LiBa2CaLaSi2N6 in Cc was studied in r2SCANh, where its magnetic moment equals 0.00 μB/formula unit.
Sr2RuO5 in Pnma was studied in r²SCAN, where its magnetic moment equals 0.00 μB/formula unit.
Within HSE06, NiMnBaSbAs in C2221, no. 20 (remark: another spin order may be lower) is found to have a magnetic moment of 5.0 μB/formula unit.
NiPt2 in P-3m1 was studied in r2SCAN+rVV10, where its magnetic moment equals 0.00 μB/formula unit.